crystal & symmetry & method & electrons per atom (filled shells, Ag 4d) & band centre from the Fermi level (filled shells, Ag 4d) [eV] & electrons per atom (filled shells, Ti 3d) & band centre from the Fermi level (filled shells, Ti 3d) [eV] & electrons per atom (filled shells, S 3p) & band centre from the Fermi level (filled shells, S 3p) [eV] \\
\hline
AgTiS2 & R-3m & r²SCAN & 9.8 & -4.67 & 2.8 & -3.20 & 4.7 & -4.15 \\